{"compound": "monoclinic BeTe₂Zn", "space_group": "Cm, monoclinic", "method": "r²SCAN+rVV10", "average QTAIM charge of Zn [e]": 0.58, "average QTAIM charge of Be [e]": 1.55, "average QTAIM charge of Te [e]": -1.07}
{"compound": "triclinic O₇P₂U", "space_group": "P1, triclinic", "method": "hybrid DFT (HSE06)", "theoretical VBM–CBM gap [eV]": 3.45}
{"compound": "monoclinic LaP₂Se₆Tl", "space_group": "P2₁/c, monoclinic", "method": "r²SCAN+rVV10 shifted to the HSE06 gap", "theoretical optical absorption onset relative to Eg [eV]": 0.15, "photon energy at which the direct absorption coefficient reaches 10 μm⁻¹ [eV]": 3.09, "direct absorption coefficient at 589 nm [per μm]": 0.00, "theoretical maximum power conversion efficiency of a 0.5 μm thick solar cell from direct absorption [%]": 7.9}
{"compound": "niccolite (nickel arsenide)", "method": "DFT (PBEsol)", "enthalpy of formation [eV atom⁻¹]": -0.33, "measured": "formation enthalpy -72 kJ/mol (hexagonal, 298 K)"}
{"compound": "C10H8Cl4CuN2", "space_group": "P-1", "method": "r²SCAN+rVV10", "magnetic moment [μB/atom]": 0.00}
{"compound": "monoclinic Ba₂FeO₅Sc", "space_group": "P2₁/m, monoclinic", "method": "r²SCAN+U", "distance to the convex hull [meV per atom]": 0.0, "D_calc [g/cm³]": 5.43}
{"compound": "monoclinic CoCuF₆", "space_group": "C2/m, monoclinic", "method": "hybrid DFT (HSE06)", "theoretical minimum vertical gap between the valence and conduction bands [eV]": 3.43}
{"compound": "monoclinic AgNpO₆Pd", "space_group": "C2/c, monoclinic", "method": "DFT (r2SCAN)", "magnetic moment at the Ag site [μ_B]": 0.33, "magnetic moment at the Pd site [μ_B]": 0.05, "magnetic moment at the Np site [μ_B]": 1.03}